Computed values

formula; space group; method; result
Fe2(SeO3)3; P63/m; r²SCAN+rVV10; "unit-cell volume 385.8 Å³; number of atoms in the cell 28; volume per atom 13.78 Å³"
In3P2As; Cm; GFN1-xTB (tight binding); conventional cell volume (24 atoms) 648.5 Å³